First-principles data

Hf$_{5}$As$_{4}$ (I4/m, tetragonal) was studied in PET-OMAD-S (machine-learned potential), where its unit cell volume equals 391.1 Å³ and its number of atoms in the cell equals 18.
InAl$_{3}$P$_{3}$Sb (P3m1, trigonal) was studied in LDA, where its unit cell volume equals 186.2 Å³ and its number of formula units Z equals 1.
wolframite-type ScNbO$_{4}$ was studied in r²SCAN+SOC, where its volume of the unit cell equals 139.6 Å³ and its number of formula units Z equals 2.
Within r²SCAN+D4+SOC, Mg$_{3}$BiClI$_{2}$ (Pm, monoclinic) is found to have a unit cell volume of 255.4 Å³, a number of formula units Z of 1 and a volume per atom of 36.49 Å³.
Ra$_{2}$LaMoO$_{6}$ (Fm$\bar{3}$m, cubic) was studied in r²SCAN, where its volume of the conventional unit cell equals 657.3 Å³ and its number of formula units Z equals 4.
BaTeF$_{6}$ (P2$_{1}$2$_{1}$2$_{1}$, orthorhombic) was studied in r²SCAN, where its volume of the unit cell (32 atoms) equals 474.6 Å³.
Within r²SCAN+D3(BJ), Sr2SiGeN4 (I-4) is found to have a conventional cell volume (16 atoms) of 216.6 Å³.
Within HSE06, KCuC$_{2}$N$_{2}$ (R$\bar{3}$m, rhombohedral) (remark: doubtful: two programs disagree under PBEsol) is found to have a unit-cell volume (hexagonal axes) of 441.0 Å³ and a number of formula units Z of 3.
Within PET-OMAD-S (machine-learned potential), Y$_{2}$Pt$_{3}$PdZn$_{2}$ (P3m1, trigonal) is found to have a volume of the unit cell of 145.2 Å³, a number of formula units Z of 1 and a volume per atom of 18.15 Å³.
Al$_{7}$P$_{2}$Sb$_{5}$ (R3m, rhombohedral) was studied in PBEsol, where its volume of the unit cell (hexagonal axes, 42 atoms) equals 1114 Å³ and its volume per atom equals 26.51 Å³.
Within r²SCAN, RuReO$_{4}$ (C2/m, monoclinic) is found to have a unit cell volume (Z = 4) of 255.4 Å³.
Within PBEsol, orthorhombic-I HfO$_{2}$ is found to have a unit-cell volume (Z = 8) of 271.3 Å³ and a volume per atom of 11.31 Å³.
Within PBE, BaCaZr$_{2}$O$_{6}$ (Amm2, orthorhombic) is found to have a cell volume of 296.4 Å³ and a number of formula units Z of 2.
Within PBEsol, KIrSe$_{2}$ (R$\bar{3}$m, rhombohedral) is found to have a unit cell volume (hexagonal axes) of 268.3 Å³ and a number of atoms in the cell of 12.
Within PET-OMat-S (machine-learned potential), YMoGe (P4/nmm, tetragonal) is found to have a conventional cell volume of 119.8 Å³, a number of atoms in the cell of 6 and a volume per atom of 19.97 Å³.
Within r²SCAN, Ag$_{4}$VWO$_{8}$ (F$\bar{4}$3m, cubic) is found to have a unit cell volume (56 atoms) of 762.7 Å³.